DFT results

Pr3OsO7 (praseodymium osmium oxide) (Cmcm) | r2SCAN | single-crystal elastic constant C44: 57.2 GPa | single-crystal elastic constant C55: 86.1 GPa | single-crystal elastic constant C66: 75.2 GPa
CuLaSrSeS2 (Cmcm) | r2SCAN+rVV10 | occupied Se 4p band centre relative to the VBM: -2.63 eV | S 3p PDOS per atom integrated over occupied states: 5.0 | occupied S 3p band centre relative to the VBM: -2.44 eV
MoTe2/In2Se3-up bilayer | HSE06 with r2SCAN's spin-orbit shift (remark: unreliable, as it has next to no gap) | computed Eg(In2Se3-up): 1.50 eV | computed Eg(MoTe2): 1.37 eV
V-Mo-Ni compound VMoNi8 (P4/m), ε_[100] = +0.8%, uniaxial | HSE06 | density of states N(E) averaged over approximately EF ± 0.2 eV: 0.566 states/eV per atom | strain energy: 0.277 meV per atom | tension-positive uniaxial stress: 1.345 GPa